Computed values

monoclinic CaGa4O7(20-1)/rhombohedral Ga2O3(10-11) by r2SCAN+rVV10 → W_sep 1.83 J/m², shortest interatomic distance across the interface 1.80 Å, interface dipole -0.87 eV
Pm-3m YB6(111) on R-3 CaPdF6(01-12) by r2SCAN+rVV10 (remark: this method failed a lab check: work of separation) → W_sep 2.97 J/m²